Simulation summary

| formula | space group | theory | conventional cell volume [Å³] | number of formula units Z |
|---|---|---|---|---|
| cubic Ta6PtAg intermetallic | Pm-3 | r2SCAN+rVV10 | 139.1 | 1 |